1. Ba5Pt2Zn5 (C2/m): r2SCAN meta-GGA R at λ = 450 nm 41 %, R at λ = 550 nm 49 %, R at λ = 633 nm 58 %, R at λ = 650 nm 59 %
2. K2Ba3Cu2Sb2S10 (C2/m): r²SCAN+rVV10 calculated smallest direct gap 1.51 eV, calculated band gap with SOC 1.44 eV
3. lanthanum(III) phosphate (Cmcm, orthorhombic): r2SCAN meta-GGA averaged La self-IFC 194 N/m, averaged P self-IFC 1010 N/m, averaged O self-IFC 320 N/m
4. Cs2TiF5 (Pmmm): r²SCAN+U net magnetization 0.00 Bohr magnetons per atom
5. Rh₃MnHf₄ (P4/mmm, tetragonal), uniaxial strain ε = +1.6% along [110]: PET-OMAD-S (machine-learned potential) V/N 16.5 Å³ per atom
6. Sr₂ZnSe₃O₉ (P1̄, triclinic): r2SCAN meta-GGA V/N 15.1 Å³ per atom
7. Pnma CoB(001) on top of I4̄2m Cu₂HgSiTe₄(001): r²SCAN+rVV10 shortest interatomic distance across the interface 1.98 Å, interface dipole 0.38 eV
8. monoclinic rubidium tantalate (C2/m, monoclinic), F_O, 4i site at (0.33, 0, 0.91), under the growth conditions most favorable for the defect: r²SCAN with HSE06 band edges (remark: further charges may be stable) defect formation energy E^f for a mid-gap Fermi level -0.95 eV
9. ordered Mg₀.₅Zn₀.₅Te (Pna2₁, orthorhombic), 300 K: r²SCAN+rVV10 3rd-order/2nd-order force ratio in percent for thermal displacements with classical statistics 23, four-phonon percentage of the total scattering rate of heat-carrying phonons 19, percentage contribution of tunneling to thermal conductivity 1
10. Ni₃Fe₂ (C2/m, monoclinic): r2SCAN meta-GGA ħω_p 6.16 eV, rms band velocity at the Fermi level 4.94 ×10⁵ m/s, figure of merit ρ_0λ 9.22 ×10⁻¹⁶ Ω m², lowest plasma frequency ω_p 6.01 eV, maximum plasma frequency 6.26 eV, ρλ along the most favorable axis 8.38 ×10⁻¹⁶ Ω m²
11. CuPt₂Mo (P4/mmm, tetragonal): r2SCAN meta-GGA V/N 14.3 Å³ per atom
12. InRuZr₂ (P4/mmm, tetragonal), at 8 GPa: HSE06 hybrid DFT (remark: without LO-TO splitting) highest-frequency Γ mode without LO–TO splitting 228 cm^-1
13. GeVCSn (Cc, monoclinic), at 5 GPa: PET-OMAD-S (machine-learned potential) lowest zone-center optical phonon frequency (negative if imaginary) 68.36 cm^-1
14. HoLiS₂ (R3̄m, rhombohedral): r2SCAN meta-GGA (remark: 4f moments left out) net magnetization 0.00 Bohr magnetons per atom
15. DySI (Pmmn, orthorhombic): r²SCAN+rVV10 shifted to the HSE06 gap (remark: 4f levels left out) photon energy hν at the 1 per micron onset of direct absorption 3.77 eV, calculated absorption onset relative to the band gap 0.30 eV, photon energy hν at the 10 per micron onset of direct absorption 3.97 eV, direct absorption coefficient at 589 nm 0.00 per μm, limiting efficiency of a 0.5-micrometre-thick solar cell based on the direct absorption spectrum 0.4 %
16. HfSrSb₂ (R3̄m, rhombohedral): r²SCAN+rVV10 CIELAB lightness 66, color coordinate a* 12, CIE b* 4, CIELAB chroma C* 13